{"formula": "SrBiBS4", "sg": "C2/m", "case": "CB electrons", "xc": "r²SCAN+SOC", "maximum PF/τ at 300 K [×10¹⁰ W/(m K² s)]": 22, "maximum PF/τ at 600 K [×10¹⁰ W/(m K² s)]": 42, "maximum PF/τ at 900 K [×10¹⁰ W/(m K² s)]": 60}